Simulation summary

Compound	Space group	Case	Functional	50% thermal conductivity accumulation frequency [1/cm]	90% thermal conductivity accumulation frequency [1/cm]
TlPrTe₂	R3̄m	at 300 K	r²SCAN+rVV10	27	107
KLaS₂	R3̄m	at 600 K	r²SCAN+rVV10	64	118
Ba3Mn2V4O14F2	C2/m	at 300 K	r²SCAN+U	45	227
Cu₂ZnSnSe₂S₂	Fmm2	at 300 K	DFT-r2SCAN	33	73
PtGeS	Pca2₁	at 300 K	DFT-r2SCAN	70	107
TaSe₃	P2₁/m	at 600 K	r²SCAN+rVV10	38	112
CaPdF₄	I4/mcm	at 300 K	DFT-r2SCAN	63	184
VSb₂Se₄	C2/m	at 600 K	r²SCAN+rVV10	34	93
FeSeS	Pmn2₁	at 600 K	DFT-r2SCAN	119	240
ZnSb2O6	P42/mnm	at 300 K	DFT-r2SCAN	82	193
YMgScSe₄	Imma	at 300 K	r²SCAN+rVV10	35	99
Al₄Sb₃As	P4̄3m	at 600 K	r²SCAN+rVV10	49	96